Calculated properties

ZnCuLi3Hf (No. 160) by PET-OMat-S (machine-learned potential) => formation energy per atom 0.1 eV per atom